formula  symmetry  system  functional  remark  result
diamond-cubic carbon  -  Mo diffusing interstitially, net charge 0  CCSD(T) embedded in RPA+  At the highest saddle the closed shell isn't the lowest electronic state; The program warned of excitonic_instability  activation energy for 3D migration 4.24 eV
KAuTe3  C2/c  -  HSE  -  calculated E_g^dir 1.32 eV; bandgap calculated with spin–orbit coupling (SOC) 1.09 eV; calculated smallest direct gap including spin–orbit coupling (SOC) 1.26 eV